Computed values

compound	space group	system	functional	remark	result
AlCr5V4	P4/mmm, No. 123	-	r2SCAN	-	V 3d PDOS at EF (states/eV/V atom) 0.96; Cr 3d PDOS at EF (states/eV/Cr atom) 0.57; Al 3p PDOS at EF (states/eV/Al atom) 0.22
CaSr3Sb2S	Immm, No. 71	-	r²SCAN+rVV10	-	single-crystal elastic constant C11 92.8 GPa; single-crystal elastic constant C12 6.1 GPa; single-crystal elastic constant C13 18.1 GPa; single-crystal elastic constant C22 101 GPa; single-crystal elastic constant C23 10.9 GPa; single-crystal elastic constant C33 92.0 GPa
RhRu3Zr4	Pmmm, No. 47	-	r2SCAN	-	Vzz at the Rh nucleus 1.68 ×10²¹ V/m²; quadrupole asymmetry parameter for rhodium 0.44
In2CaBa2O6	I4/mmm, No. 139	-	r²SCAN + spin-orbit coupling	-	intrinsic σ/τ along the a axis at 900 K 0.00071 ×10¹⁸ per Ω m s; intrinsic σ/τ along c at 900 K 0.00013 ×10¹⁸ per Ω m s
Cu2HgSiS4	I-42m	-	r2SCAN	-	slope of Eg(T) at 300 K from lattice expansion alone -0.19 meV/K; lattice expansion contribution to the zero-point renormalization of the band gap -31 meV; thermal expansion (TE) correction to the static-lattice bandgap at 300 K -69 meV
AgSc2Cd	P4/mmm, No. 123	-	WC	-	electronic density of states near the Fermi level (within about 0.2 eV) 1.015 states/eV per atom; mean Fermi speed 2.709 10⁵ m/s
Au5ZrSc4	Pmmm, No. 47	-	r2SCAN	-	net magnetization 0.08 μB/atom
C6H7BrO3	P2_12_12_1, No. 19	self-localized hole	r²SCAN+rVV10	-	trapping energy E_trap 0.21 eV; trap level above the valence band edge 0.59 eV; distortion energy E_dist 0.38 eV; activation energy for hopping 0.06 eV
CeSiI	P-3m1, No. 164	-	r²SCAN+rVV10	-	ρ_calc 5.57 g/cm³
Ni3Sc2Ge	P6_3/mmc, No. 194	-	r2SCAN	-	3d-projected electron count per Sc site in the occupied bands 1.9; barycentre of the filled part of the Sc 3d band referenced to the Fermi energy -2.30 eV; 3d-projected electron count per Ni site in the occupied bands 8.8; barycentre of the filled part of the Ni 3d band referenced to the Fermi energy -2.18 eV; 4s-projected electron count per Ge site in the occupied bands 1.4; barycentre of the filled part of the Ge 4s band referenced to the Fermi energy -9.65 eV
BiMgRbCl6	P312, No. 149	-	PBEsol	-	average electron effective mass 1.20 mₑ
BiAg2BaS4	I-42m, No. 121	-	r²SCAN+rVV10	-	mean atoms-in-molecules (AIM) charge on Ag 0.45 e; mean atoms-in-molecules (AIM) charge on Ba 1.50 e; mean atoms-in-molecules (AIM) charge on Bi 1.28 e; mean atoms-in-molecules (AIM) charge on S -0.92 e
Rh14FeCr	P4/mmm, No. 123	-	r2SCAN	-	E_f -0.06 eV/atom
La2NTeF	I-4m2, No. 119	-	r2SCAN	signs depend on the cell's orientation	SHG coefficient d31 27.2 pm/V
GdPdZn	P-62m	(11-20) surface	r2SCAN	-	surface energy per unit area 1.21 J/m2
RbLiFe2O4	P6322	-	r²SCAN+U	-	net magnetization 0.00 μB/atom